Simulation summary

compound	symmetry	theory	mean atoms-in-molecules (AIM) basin volume for La [Å3]	mean atoms-in-molecules (AIM) basin volume for Y [Å3]	mean atoms-in-molecules (AIM) basin volume for Al [Å3]
LaYAl2	Fm-3m	r2SCAN	24.7	18.3	29.5